Crystal  Space group  Theory  Remark  Result
tetragonal FeHfBC  P4/nmm  DFT (LDA)  not the ground state  total spin moment 1.17 μB/formula unit
tetragonal CrRuBa2O6  I4/mmm  PBE+U  -  net moment per formula unit 0.00 μB
tetragonal AgCs2FrAt4  I-4m2  r2SCAN+rVV10  -  net magnetic moment 0.00 μB per formula unit
monoclinic La4AsO2  C2/m  r2SCAN+rVV10  the magnetic order is undecided  magnetic moment 0.55 μB per formula unit